Computed values

Rb₂TiBr₄Cl₂ (No. 139)
functional: optB88-vdW
unit cell volume: 545.0 Å³
number of atoms in the cell: 18
volume per atom: 30.28 Å³

Cu2Al5 (C2/c)
functional: r²SCAN
unit cell volume: 425.6 Å³
number of formula units Z: 4

GaVO₄ (No. 82)
functional: r²SCAN
unit cell volume (12 atoms): 233.5 Å³

CdCoNiIn (F-43m)
functional: GGA-PBEsol
remark: not the ground state
unit-cell volume: 233.0 Å³
number of atoms in the cell: 16

GdZrSb (I4/mmm)
functional: PET-OMat-S (machine-learned potential)
volume of the unit cell: 312.7 Å³
number of formula units Z: 4

HfSn₃O₈ (No. 3)
functional: MACE-MPA-0 (machine-learned potential)
unit cell volume: 148.2 Å³
number of formula units Z: 1

OsOI₂ (No. 71)
functional: vdW-DF3-opt2
unit cell volume (8 atoms): 194.1 Å³

LiAlTi₂N₄ (No. 10)
functional: r²SCAN
conventional cell volume (Z = 1): 72.08 Å³

La₃BiSe₃ (No. 198)
functional: r²SCAN
conventional cell volume: 815.6 Å³
number of formula units Z: 4

ordered MgPbSe₁.₅Te₀.₅ (No. 156)
functional: GGA-PBE
conventional cell volume: 280.1 Å³
number of atoms in the cell: 8

SrAu₂GaSn (No. 44)
functional: r2SCAN-L
conventional cell volume: 236.6 Å³
number of atoms in the cell: 10

RbPS3 (Immm)
functional: GGA-PBEsol
conventional cell volume: 541.1 Å³
number of atoms in the cell: 20
volume per atom: 27.05 Å³

Mn₂Rh₃Bi (No. 164)
functional: r²SCAN
volume of the unit cell: 95.33 Å³
number of atoms in the cell: 6

Tl5AgO2S (P4/mmm)
functional: MS0
unit cell volume: 252.9 Å³
number of atoms in the cell: 9
volume per atom: 28.10 Å³

zinc-blende CuCl
functional: PET-MAD-S 1.6+D3(BJ) (machine-learned potential)
cell volume (Z = 4): 150.2 Å³
volume per atom: 18.77 Å³

PdNb2S4Se2 (C2/m)
functional: r2SCAN+D3(BJ)-ATM
cell volume (Z = 2): 367.3 Å³

Ag3VO4 (I-42m)
functional: GGA-PBE
volume of the unit cell (Z = 2): 252.1 Å³

Ga (P6/mmm)
functional: r²SCAN
unit-cell volume (8 atoms): 170.8 Å³
volume per atom: 21.35 Å³

NbTiO4 (Cmmm)
functional: GGA-PBE
unit cell volume: 136.1 Å³
number of formula units Z: 2

Sb₂S₂Te (No. 109)
functional: GGA-PBE
remark: doubtful: it relaxed to a cell whose proportions differ from the given one's by over 8%
volume of the unit cell (20 atoms): 749.4 Å³

ordered Sr₁.₅Ca₀.₅Si₀.₅Ge₀.₅O₄ (No. 5)
functional: r²SCAN
conventional cell volume: 421.2 Å³
number of atoms in the cell: 28

In₂GaNAs₂ (No. 156)
functional: RPBE
volume of the conventional unit cell: 144.7 Å³
number of formula units Z: 1

2H-SiGe
functional: DFT-LDA
unit-cell volume: 83.27 Å³
number of formula units Z: 2

NaSr₁₁Ti₈V₄N₂₄ (No. 8)
functional: r²SCAN
cell volume V: 1361 Å³
number of formula units Z: 2